When LaB3O6 (#5) is calculated with DFT-PBEsol, the unit cell volume (Z = 2) is 217.6 Å³. We ran Stillinger-Weber (force field) on Hg2SSe (R3m) and found that its unit cell volume (hexagonal axes) is 318.8 Å³, its number of formula units Z is 3 and its volume per atom is 26.56 Å³. We ran DFT-PBEsol on Na3ScAs2 (Cmmm) and found that its unit cell volume is 350.1 Å³, its number of formula units Z is 2 and its volume per atom is 29.18 Å³. When zircon-type ThGeO4 is calculated with MACE-MPA-0 (machine-learned potential), the unit cell volume (Z = 4) is 351.4 Å³.